First-principles data

(100)-oriented Co2NiAl5 surface [I4mm, No. 107], d_slab = 7.9 Å; DFT (PBEsol); E_surf 1.65 J m-2
(100)-oriented cobalt arsenide sulfide surface [Pca2_1, No. 29], spin polarization neglected; r2SCAN meta-GGA; E_surf 1.19 J m-2
SrPt2As2 [P21/c], (21-2) surface; r²SCAN+rVV10; E_surf 0.97 J m-2
(0001)-oriented NaScTe2 surface [R-3m, No. 166]; r2SCAN meta-GGA; E_surf 0.43 J m-2
(001)-oriented BaSb8 surface [P-1, No. 2]; r2SCAN meta-GGA; E_surf 0.36 J m-2
(110)-oriented Sc5Al3 surface [P4/mmm, No. 123], d_slab = 8.8 Å; HSE06 hybrid DFT (remark: doubtful: it includes the strain energy of another functional's geometry); E_surf 1.30 J m-2
(10-10)-oriented Ti3Ni3GeSi2 surface [P-62m, No. 189], d_slab = 10.5 Å; r2SCAN meta-GGA; E_surf 2.77 J m-2
(110)-oriented Ag2Cu3Al8 surface [Cmmm, No. 65], d_slab = 20.5 Å; DFT (PBEsol); E_surf 1.12 J m-2
(111)-oriented Li7MgCu4Ge3Si surface [P-43m, No. 215], terminated at a different atomic plane; r²SCAN+rVV10; E_surf 1.10 J m-2
Ni6CuGe [Fm-3m], (331) surface; r2SCAN meta-GGA; E_surf 2.14 J m-2
(10-10)-oriented Y3Ir2NiAl3 surface [P-62m, No. 189], d_slab = 6.0 Å; r2SCAN meta-GGA; E_surf 1.60 J m-2
(010)-oriented RbSbS2 surface [P-1, No. 2], d_slab = 9.2 Å; MACE-MPA-0 (machine-learned potential); E_surf 0.22 J m-2